## W3V4 (I4/mmm)
r2SCAN meta-GGA results
cell volume V (14 atoms): 200.9 Å³
volume per atom: 14.35 Å³

## ZrAl2PbO6 (P4/mmm)
r2SCAN meta-GGA results
cell volume V: 101.7 Å³
number of formula units Z: 1

## InAlAs2 (P-6m2)
DFT (PBEsol) results
cell volume V: 98.57 Å³
number of formula units Z: 1

## SnPb5S4Se2 (P1)
PET-OMat-S (machine-learned potential) results
cell volume V (Z = 1): 332.8 Å³
volume per atom: 27.73 Å³

## Na2K4PAs (P-6m2)
DFT (PBEsol) results
cell volume V: 246.0 Å³
number of formula units Z: 1

## PaPdLiS3 (Cmcm)
r2SCAN+rVV10 results
cell volume V (Z = 4): 483.4 Å³

## TaSiC2 (P3m1)
MACE-MPA-0 (machine-learned potential) results
cell volume V: 50.28 Å³
number of atoms in the cell: 4
volume per atom: 12.57 Å³

## RhHf (P4/mmm)
DFT (PBEsol) results
cell volume V: 33.58 Å³
number of atoms in the cell: 2

## AgLiF2 (P4/mmm)
optB88-vdW results
cell volume V: 54.03 Å³
number of formula units Z: 1

## Cd4Er (Imma)
r2SCAN meta-GGA results
cell volume V (Z = 4): 454.8 Å³

## AgTl2K3I6 (C2/m)
r2SCAN+rVV10 results
cell volume V: 956.6 Å³
number of atoms in the cell: 24

## InZrSc (I4mm)
r2SCAN+SOC results
cell volume V: 137.3 Å³
number of formula units Z: 2
volume per atom: 22.89 Å³